Eu₃Pt₇B₂ [R3̄m, No. 166] by DFT-r2SCAN -> total spin moment 20.78 μB/formula unit
La₂MgNi₉ [R3m, No. 160] by DFT-r2SCAN (remark: the magnetic order is undecided) -> net moment per formula unit 2.09 μB
CaCuGeO₄·H₂O [P2₁/c, No. 14] by r2SCAN+U -> net moment per formula unit 0.00 μB
Ti₆GeBi₂ [P6̄2m, No. 189] by DFT-r2SCAN -> net magnetic moment 0.00 μB per formula unit
Hf2MoAl3 [R-3m] by DFT-r2SCAN -> total spin moment 0.00 μB/formula unit
Ti₇B₁₀N₂ [R3̄m, No. 166] by DFT-r2SCAN -> magnetic moment 0.00 μB/formula unit
Y₆OsO₁₂ [R3̄, No. 148] by DFT-r2SCAN (remark: the magnetic order is undecided) -> total magnetic moment per formula unit 2.00 μB
CrTa₁₁N₁₂ [C2, No. 5] by DFT-r2SCAN -> magnetic moment per formula unit 1.08 μB
Rb₄VO₄ [P1̄, No. 2] by PBE+U (remark: another spin order may be lower) -> magnetic moment 1.00 μB per formula unit
NbIrCoNi [Pmmm, No. 47] by DFT-r2SCAN (remark: another spin order may be lower) -> total spin moment 0.88 μB/formula unit
NaSrAs [F4̄3m, No. 216] by r2SCAN+rVV10 -> total magnetic moment 0.00 μB per formula unit
V₆CrGa [I4/mmm, No. 139] by DFT-r2SCAN (remark: the magnetic order is undecided) -> net magnetisation per formula unit 0.00 μB
VCo₉Al₂ [P4/mmm, No. 123] by DFT-r2SCAN -> total magnetic moment per formula unit 11.21 μB
Ta₂Mn₃Co [R3̄m, No. 166] by DFT-r2SCAN -> magnetic moment per formula unit 7.49 μB
Yb2ScTaO6 [P21/c] by DFT-r2SCAN -> magnetic moment 0.00 μB per formula unit
MgCuO₂ [P6̄m2, No. 187] by WC (remark: doubtful) -> magnetic moment per formula unit 0.35 μB